Computed values

Crystal  Symmetry  Functional  Result
BaHfSnTe₅  #11  r2SCAN  unit-cell volume (16 atoms) 600.3 Å³
LaO  #160  PBE  volume of the conventional unit cell (hexagonal axes) 136.4 Å³; number of formula units Z 3